First-principles data

r²SCAN run on Pd5Se (C2/m) finished: modulus of rigidity (G) = 36.9 GPa, Young's modulus E = 103 GPa, Poisson's ratio ν = 0.39, calculated density = 11 g/cm^3, bulk modulus B = 157 GPa, AU = 2.2
r²SCAN run on SmZn5 (P6/mmm) finished: K0 = 90 GPa
r2SCAN+U run on Mo2MnCaO8 (I-4m2) finished: electron band mass = 1.60 m_0
r²SCAN run on ZnIrAsO6 (P-31c), at 600 K finished: median heat-carrier MFP = 16 nm, κ-weighted median phonon speed = 2.9 km/s, κ-weighted median phonon relaxation time = 4.6 ps
r2SCAN+U run on MnVF4 (Cmmm), (010) surface finished: surface energy γ = 0.76 J m⁻²
r²SCAN run on Sn4LiSe4S4 (F-43m) finished: K0 = 45 GPa
r2SCAN+U+rVV10 run on FeWCl5 (C2/c) finished: elastic stiffness constant C46 = 2.4 GPa
r²SCAN run on TaRuO5 (P21/c) finished: calculated density = 7.57 g/cm^3, cohesive energy Ec = 6.10 eV/atom
r²SCAN run on SnZnTb (P63/mmc) finished: CIE 1976 lightness = 78, a* coordinate in CIELAB color space = 4, CIELAB yellow-blue coordinate b* = 1, CIE 1976 a,b chroma = 4
r2SCAN+rVV10 run on Bi4Ca (C2/c) finished: cell volume per atom = 31.9 Å³/atom
r²SCAN run on CuPt6Ta (P4/mmm) finished: K0 = 259 GPa
r2SCAN+rVV10 run on Sn2SrBaSb (Imm2) finished: (ρλ)_max (worst transport axis) = 44.1 ×10⁻¹⁶ Ω m²